orthorhombic ZnGa6Al (Amm2, #38)
functional: r2SCAN meta-GGA
plasma frequency: 8.98 eV
rms Fermi velocity: 13.6 ×10⁵ m/s
resistivity times mean free path: 8.83 ×10⁻¹⁶ Ω m²
lowest plasma frequency: 8.14 eV
highest plasma frequency: 10.43 eV
resistivity times mean free path along best axis: 6.81 ×10⁻¹⁶ Ω m²